DFT results

Crystal  Space group  Functional  Result
orthorhombic ordered Sr$_{0.5}$Ca$_{0.5}$O  Pnma, #62  MACE-MPA-0 (machine-learned potential)  unit cell volume (16 atoms) 260.3 Å³
α-ThSi2-type lanthanum disilicide  I4$_1$/amd, #141  BEEF-vdW  unit cell volume 260.0 Å³; number of formula units Z 4
monoclinic GaAl$_4$BP$_6$  Cm, #8  r2SCAN meta-GGA  unit cell volume (Z = 2) 454.6 Å³
rhombohedral GaB$_4$N$_3$As$_2$  R3m, #160  PET-MAD-S 1.6 (machine-learned potential)  unit cell volume (hexagonal axes) 304.5 Å³; number of formula units Z 3
cubic Mg$_4$Rh$_6$GaP$_6$  Im-3m, #229  DFT (PBEsol)  unit cell volume 500.8 Å³; number of formula units Z 2
orthorhombic SnPb$_3$Se$_2$Te$_2$  Fmm2, #42  WC  unit cell volume 995.3 Å³; number of atoms in the cell 32; volume per atom 31.10 Å³
orthorhombic TiZr$_3$Ni$_4$  Pmmm, #47  r2SCAN meta-GGA  unit cell volume 124.9 Å³; number of formula units Z 1
hexagonal Ta$_2$PdAl$_3$  P6$_3$/mmc, #194  r2SCAN meta-GGA  unit cell volume (12 atoms) 184.6 Å³; volume per atom 15.38 Å³